Calculated properties

Calculations on HgNaSb in P6_3/mmc, no. 194 with PBE yield a D_calc of 6.25 g/cm^3, a formation energy with respect to competing phases of 13 meV atom⁻¹, a cohesive energy Ec of 1.55 eV atom⁻¹ and a density of states at the Fermi level of 0.05 per eV per atom.